Simulation summary

According to r²SCAN, ScNbSi (P4/nmm) (remark: the magnetic order is undecided) has a net magnetic moment per f.u. of 0.59 μB.

According to r²SCAN, TaCuGa2 (I4/mmm) has a magnetic moment per formula unit of 0.00 μB.

At the r2SCAN+rVV10 level, MgBe3Te4 (P63mc) shows a net magnetic moment of 0.00 μB per formula unit.

According to HSE06, Sc2SiSe (Cmcm) has a net magnetic moment per f.u. of 0.00 μB.